Computed values

Formula  Space group  Method  Result
Sr₂GeAsP  P2₁/m, #11  r2SCAN+rVV10  PDOS(E_F) of strontium 4d orbitals per eV per atom of Sr 0.20; PDOS(E_F) of germanium 4s orbitals per eV per atom of Ge 0.077; PDOS(E_F) of germanium 4p orbitals per eV per atom of Ge 0.37; PDOS(E_F) of arsenic 4s orbitals per eV per atom of As 0.003; PDOS(E_F) of arsenic 4p orbitals per eV per atom of As 0.16; PDOS(E_F) of phosphorus 3p orbitals per eV per atom of P 0.29
Ti₆RuAs₂  P6̄2m, #189  r²SCAN  PDOS(E_F) of titanium 3d orbitals per eV per atom of Ti 1.09; PDOS(E_F) of ruthenium 4d orbitals per eV per atom of Ru 0.52; PDOS(E_F) of arsenic 4s orbitals per eV per atom of As 0.007; PDOS(E_F) of arsenic 4p orbitals per eV per atom of As 0.056
Pd₄Pt₄Sn  I4/mmm, #139  r²SCAN  PDOS(E_F) of palladium 4d orbitals per eV per atom of Pd 0.90; PDOS(E_F) of platinum 5d orbitals per eV per atom of Pt 1.15; PDOS(E_F) of tin 5s orbitals per eV per atom of Sn 0.17; PDOS(E_F) of tin 5p orbitals per eV per atom of Sn 0.16
Sr₂La₃CuFe₄O₁₅  R3̄m, #166  r2SCAN+U  PDOS(E_F) of strontium 4d orbitals per eV per atom of Sr 0.001; PDOS(E_F) of lanthanum 5d orbitals per eV per atom of La 0.001; PDOS(E_F) of lanthanum 4f orbitals per eV per atom of La 0.002; PDOS(E_F) of copper 3d orbitals per eV per atom of Cu 0.12; PDOS(E_F) of iron 3d orbitals per eV per atom of Fe 0.12; PDOS(E_F) of oxygen 2p orbitals per eV per atom of O 0.098
TlHgAuTe2  P2/c  r2SCAN+rVV10  PDOS(E_F) of thallium 6s orbitals per eV per atom of Tl 0.019; PDOS(E_F) of thallium 6p orbitals per eV per atom of Tl 0.010; PDOS(E_F) of mercury 5d orbitals per eV per atom of Hg 0.003; PDOS(E_F) of gold 5d orbitals per eV per atom of Au 0.004; PDOS(E_F) of tellurium 5s orbitals per eV per atom of Te 0.00; PDOS(E_F) of tellurium 5p orbitals per eV per atom of Te 0.041
Hf₃ZrN  Immm, #71  r²SCAN  PDOS(E_F) of hafnium 5d orbitals per eV per atom of Hf 0.95; PDOS(E_F) of zirconium 4d orbitals per eV per atom of Zr 0.81; PDOS(E_F) of nitrogen 2p orbitals per eV per atom of N 0.073
D023-ZrGa₃  -  r²SCAN  PDOS(E_F) of zirconium 4d orbitals per eV per atom of Zr 0.43; PDOS(E_F) of gallium 4s orbitals per eV per atom of Ga 0.032; PDOS(E_F) of gallium 4p orbitals per eV per atom of Ga 0.098
PdAg12Au3  P4/mmm  r²SCAN  PDOS(E_F) of palladium 4d orbitals per eV per atom of Pd 0.20; PDOS(E_F) of silver 4d orbitals per eV per atom of Ag 0.039; PDOS(E_F) of gold 5d orbitals per eV per atom of Au 0.056
ScV₅Ru₆  Cmmm, #65  r²SCAN  PDOS(E_F) of scandium 3d orbitals per eV per atom of Sc 0.16; PDOS(E_F) of vanadium 3d orbitals per eV per atom of V 0.94; PDOS(E_F) of ruthenium 4d orbitals per eV per atom of Ru 0.36
Sr2ZnGe3  Fmmm  r²SCAN  PDOS(E_F) of strontium 4d orbitals per eV per atom of Sr 0.50; PDOS(E_F) of zinc 3d orbitals per eV per atom of Zn 0.013; PDOS(E_F) of germanium 4s orbitals per eV per atom of Ge 0.061; PDOS(E_F) of germanium 4p orbitals per eV per atom of Ge 0.28
La11Cu4Si6  C2/m  r²SCAN  PDOS(E_F) of lanthanum 5d orbitals per eV per atom of La 0.70; PDOS(E_F) of lanthanum 4f orbitals per eV per atom of La 0.058; PDOS(E_F) of copper 3d orbitals per eV per atom of Cu 0.067; PDOS(E_F) of silicon 3p orbitals per eV per atom of Si 0.16
NiPdPt₂  P4/mmm, #123  r²SCAN  PDOS(E_F) of nickel 3d orbitals per eV per atom of Ni 0.74; PDOS(E_F) of palladium 4d orbitals per eV per atom of Pd 0.59; PDOS(E_F) of platinum 5d orbitals per eV per atom of Pt 0.57
BaBiSb  Cmcm  r2SCAN+rVV10  PDOS(E_F) of barium 5d orbitals per eV per atom of Ba 0.14; PDOS(E_F) of bismuth 6s orbitals per eV per atom of Bi 0.025; PDOS(E_F) of bismuth 6p orbitals per eV per atom of Bi 0.34; PDOS(E_F) of antimony 5s orbitals per eV per atom of Sb 0.016; PDOS(E_F) of antimony 5p orbitals per eV per atom of Sb 0.22
KScCu₂P₂  P3̄m1, #164  r²SCAN  PDOS(E_F) of scandium 3d orbitals per eV per atom of Sc 0.61; PDOS(E_F) of copper 3d orbitals per eV per atom of Cu 0.045; PDOS(E_F) of phosphorus 3p orbitals per eV per atom of P 0.11
Sc₅BTe₄  I4/m, #87  r²SCAN  PDOS(E_F) of scandium 3d orbitals per eV per atom of Sc 0.61; PDOS(E_F) of boron 2p orbitals per eV per atom of B 0.043; PDOS(E_F) of tellurium 5s orbitals per eV per atom of Te 0.002; PDOS(E_F) of tellurium 5p orbitals per eV per atom of Te 0.030
Ba₂InRhO₆  Fm3̄m, #225  r²SCAN  PDOS(E_F) of barium 5d orbitals per eV per atom of Ba 0.076; PDOS(E_F) of indium 5s orbitals per eV per atom of In 0.002; PDOS(E_F) of indium 5p orbitals per eV per atom of In 0.029; PDOS(E_F) of rhodium 4d orbitals per eV per atom of Rh 1.96; PDOS(E_F) of oxygen 2p orbitals per eV per atom of O 0.31
MnPt₂Ag  P4/mmm, #123  r²SCAN  PDOS(E_F) of manganese 3d orbitals per eV per atom of Mn 0.23; PDOS(E_F) of platinum 5d orbitals per eV per atom of Pt 0.35; PDOS(E_F) of silver 4d orbitals per eV per atom of Ag 0.082
Ag₅In₂Ga₄  C2/m, #12  r²SCAN  PDOS(E_F) of silver 4d orbitals per eV per atom of Ag 0.053; PDOS(E_F) of indium 5s orbitals per eV per atom of In 0.10; PDOS(E_F) of indium 5p orbitals per eV per atom of In 0.32; PDOS(E_F) of gallium 4s orbitals per eV per atom of Ga 0.087; PDOS(E_F) of gallium 4p orbitals per eV per atom of Ga 0.39
Ta₃Mn₄Al  P4/mmm, #123  r²SCAN  PDOS(E_F) of tantalum 5d orbitals per eV per atom of Ta 0.28; PDOS(E_F) of manganese 3d orbitals per eV per atom of Mn 0.31; PDOS(E_F) of aluminum 3p orbitals per eV per atom of Al 0.17
MgRhZn₂  P4/mmm, #123  r²SCAN  PDOS(E_F) of rhodium 4d orbitals per eV per atom of Rh 0.68; PDOS(E_F) of zinc 3d orbitals per eV per atom of Zn 0.016
Fe₃Rh₃Ir₂  Pmmm, #47  r²SCAN  PDOS(E_F) of iron 3d orbitals per eV per atom of Fe 0.46; PDOS(E_F) of rhodium 4d orbitals per eV per atom of Rh 0.80; PDOS(E_F) of iridium 5d orbitals per eV per atom of Ir 0.73
Mn3CoAsP3  Pm  r²SCAN  PDOS(E_F) of manganese 3d orbitals per eV per atom of Mn 0.39; PDOS(E_F) of cobalt 3d orbitals per eV per atom of Co 0.32; PDOS(E_F) of arsenic 4s orbitals per eV per atom of As 0.010; PDOS(E_F) of arsenic 4p orbitals per eV per atom of As 0.12; PDOS(E_F) of phosphorus 3p orbitals per eV per atom of P 0.080
CrMnGaN  P-3m1  r²SCAN  PDOS(E_F) of chromium 3d orbitals per eV per atom of Cr 1.00; PDOS(E_F) of manganese 3d orbitals per eV per atom of Mn 0.44; PDOS(E_F) of gallium 4s orbitals per eV per atom of Ga 0.041; PDOS(E_F) of gallium 4p orbitals per eV per atom of Ga 0.16; PDOS(E_F) of nitrogen 2p orbitals per eV per atom of N 0.13
Sr₂Au₃Al₄Sn  P4̄m2, #115  r²SCAN  PDOS(E_F) of strontium 4d orbitals per eV per atom of Sr 0.46; PDOS(E_F) of gold 5d orbitals per eV per atom of Au 0.079; PDOS(E_F) of aluminum 3p orbitals per eV per atom of Al 0.42; PDOS(E_F) of tin 5s orbitals per eV per atom of Sn 0.034; PDOS(E_F) of tin 5p orbitals per eV per atom of Sn 0.22
Mg2AgZn3  R-3m  r²SCAN  PDOS(E_F) of silver 4d orbitals per eV per atom of Ag 0.029; PDOS(E_F) of zinc 3d orbitals per eV per atom of Zn 0.005
Ta₄AuAlC₂  P6̄m2, #187  r²SCAN  PDOS(E_F) of tantalum 5d orbitals per eV per atom of Ta 0.53; PDOS(E_F) of gold 5d orbitals per eV per atom of Au 0.13; PDOS(E_F) of aluminum 3p orbitals per eV per atom of Al 0.080; PDOS(E_F) of carbon 2p orbitals per eV per atom of C 0.048
ZnSnSb₂  P4̄m2, #115  r2SCAN+rVV10  PDOS(E_F) of zinc 3d orbitals per eV per atom of Zn 0.001; PDOS(E_F) of tin 5s orbitals per eV per atom of Sn 0.007; PDOS(E_F) of tin 5p orbitals per eV per atom of Sn 0.006; PDOS(E_F) of antimony 5s orbitals per eV per atom of Sb 0.002; PDOS(E_F) of antimony 5p orbitals per eV per atom of Sb 0.029
NiCuZn  C2/c  r²SCAN  PDOS(E_F) of nickel 3d orbitals per eV per atom of Ni 0.57; PDOS(E_F) of copper 3d orbitals per eV per atom of Cu 0.11; PDOS(E_F) of zinc 3d orbitals per eV per atom of Zn 0.011
V₃CAs  Cmcm, #63  r²SCAN  PDOS(E_F) of vanadium 3d orbitals per eV per atom of V 0.98; PDOS(E_F) of carbon 2p orbitals per eV per atom of C 0.076; PDOS(E_F) of arsenic 4s orbitals per eV per atom of As 0.019; PDOS(E_F) of arsenic 4p orbitals per eV per atom of As 0.14
RbCu4S3  P4/mmm  r²SCAN  PDOS(E_F) of copper 3d orbitals per eV per atom of Cu 0.44; PDOS(E_F) of sulfur 3p orbitals per eV per atom of S 0.59
ZrMnGe  P4/nmm, #129  r²SCAN  PDOS(E_F) of zirconium 4d orbitals per eV per atom of Zr 0.64; PDOS(E_F) of manganese 3d orbitals per eV per atom of Mn 0.42; PDOS(E_F) of germanium 4s orbitals per eV per atom of Ge 0.011; PDOS(E_F) of germanium 4p orbitals per eV per atom of Ge 0.12
Ca2Ni5Zn5  Pmmm  r²SCAN  PDOS(E_F) of calcium 3d orbitals per eV per atom of Ca 0.29; PDOS(E_F) of nickel 3d orbitals per eV per atom of Ni 0.51; PDOS(E_F) of zinc 3d orbitals per eV per atom of Zn 0.011